First-principles data

r2SCAN gives BaPt3In2 in P6/mmm a D(E_F) with spin-orbit interaction of 0.27 per eV per atom.

r2SCAN predicts that PaPuS3 in Pnma has a D(E_F) with spin-orbit interaction of 0.74 per eV per atom.

r2SCAN gives Zr3NiRhIrAl3 in P-6 a D(E_F) with spin-orbit interaction of 0.46 per eV per atom and an E_coh with spin-orbit coupling of 5.74 eV atom⁻¹.

r2SCAN gives Ta2WZn in P4/mmm a D(E_F) with spin-orbit interaction of 0.35 per eV per atom and an E_coh with spin-orbit coupling of 6.07 eV atom⁻¹.